## delta-Er2S3 (P21/m)
DFT-r2SCAN results
stiffness matrix element C46: 0.0 GPa